Calculated properties

formula, symmetry, theory, imaginary part of the dielectric constant due to interband transitions at 0.5 eV, imaginary part of the dielectric constant due to interband transitions at 0.75 eV, imaginary part of the dielectric constant due to interband transitions at 1 eV, imaginary part of the dielectric constant due to interband transitions at 1.25 eV, imaginary part of the dielectric constant due to interband transitions at 1.5 eV, imaginary part of the dielectric constant due to interband transitions at 2 eV
orthorhombic Al5Zn3La2, Ibam, r2SCAN, 49, 43, 41, 35, 29, 28